Simulation summary

Q: What does r²SCAN give for Mn2Ga6P (space group Cmm2, no. 35)?
A: The total magnetic moment is 0.07 μB per formula unit.

Task: estimate the r2SCAN+U+rVV10 result for Li3TiCl6 (space group C2/m, no. 12) (remark: the magnetic order is undecided).
Answer: total magnetic moment 1.0 μB per formula unit